DFT results

Ta3Al3B (Fd-3m)
functional: r²SCAN
DOS at E$_{F}$: 0.29 per eV per atom

Sc$_{2}$Mg$_{2}$Ir$_{4}$B (I4/mmm), Mössbauer hyperfine parameters of 193Ir
functional: r²SCAN
chemical isomer shift of Ir relative to iridium metal: 0.56 mm/s

YSc$_{3}$Se$_{4}$ (Cmmm)
functional: r²SCAN
volume-normalised absorption cross-section of a small spherical particle in water over 400–700 nm: 43 μm²/μm³
volume-normalised absorption cross-section of a small spherical particle in water over 700–1350 nm: 8.7 μm²/μm³

TaCr2B4 (Immm)
functional: LDA
near-Fermi-level density of states (DOS, window half-width ≈ 0.2 eV): 0.688 states/eV per atom

Sc2Ir5BeB2 (P4/mbm)
functional: r²SCAN
bulk elastic modulus: 250 GPa

Zn$_{0.9375}$Cd$_{0.0625}$Se$_{0.8125}$Te$_{0.1875}$/Hg$_{0.0625}$Zn$_{0.9375}$S$_{0.5}$Se$_{0.5}$ heterojunction, (001) orientation, at the in-plane lattice constant of ZnSe
functional: HSE06 + SOC
conduction band lineup (Hg$_{0.0625}$Zn$_{0.9375}$S$_{0.5}$Se$_{0.5}$ measured from Zn$_{0.9375}$Cd$_{0.0625}$Se$_{0.8125}$Te$_{0.1875}$): -0.059 eV
valence band lineup (Zn$_{0.9375}$Cd$_{0.0625}$Se$_{0.8125}$Te$_{0.1875}$ measured from Hg$_{0.0625}$Zn$_{0.9375}$S$_{0.5}$Se$_{0.5}$): 0.514 eV
calculated band gap E$_{g}$ of Zn$_{0.9375}$Cd$_{0.0625}$Se$_{0.8125}$Te$_{0.1875}$: 1.925 eV
calculated band gap E$_{g}$ of Hg$_{0.0625}$Zn$_{0.9375}$S$_{0.5}$Se$_{0.5}$: 2.380 eV

strontium lutetium oxide (Pnma), Zr-on-Lu substitution (Zr$_{Lu}$), Wyckoff position 4c at (0.08, 0.25, 0.89), growth conditions giving the defect its lowest formation energy
functional: r²SCAN with HSE06 band edges
remark: further charges may be stable
formation energy with the Fermi level at midgap: -1.33 eV

Ba$_{4}$GaBi$_{4}$ (P4$_{2}$/nmc)
functional: r²SCAN+rVV10
atomic volume: 41.1 Å³ per atom